crystal; symmetry; case; method; result
triclinic C8H26O4Pt2; P-1; -; r2SCAN+rVV10; "mean Bader charge on platinum atoms 1.00 e; mean Bader charge on hydrogen atoms 0.06 e; mean Bader charge on carbon atoms 0.11 e; mean Bader charge on oxygen atoms -1.11 e"
cubic NaBr(100)/orthorhombic Al4CO4(010) stack; -; -; r2SCAN+rVV10; "ideal work of separation 0.454 J/m²; smallest cross-interface atomic separation 2.25 angstrom; interface dipole (ID) -1.80 eV"
monoclinic C16H14N4O; P2_1; -; r2SCAN+rVV10; "mean Bader charge on oxygen atoms -1.14 e; mean Bader charge on nitrogen atoms -0.80 e"
monoclinic C10H16Cl6; C2/c; -; HSE; calculated band gap 6.88 eV
orthorhombic Al4NP2As; Pmm2; +1% uniaxial strain along [001]; LDA; calculated minimum vertical band gap 0.718 eV
rhombohedral AuSiP; R3m; -; GW (G0W0 from r2SCAN); "calculated direct band gap 1.77 eV; quasiparticle renormalization factor Z at the VBM 0.78; quasi-particle pole strength at the conduction band bottom 0.80; bandgap calculated with spin–orbit coupling (SOC) 1.40 eV; calculated smallest direct gap including spin–orbit coupling (SOC) 1.55 eV"
C7H3CdNO4; P21/c; -; r2SCAN+rVV10; "valence-band density-of-states effective mass 13 m_0; valence band effective density of states Nv at 300 K 1.1e+21 cm^-3; energy offset between the first and second valence bands 0.00 eV"
rhombohedral ordered Cd0.75Zn0.25Se; R3m; -; AM05; formation energy -0.59 eV per atom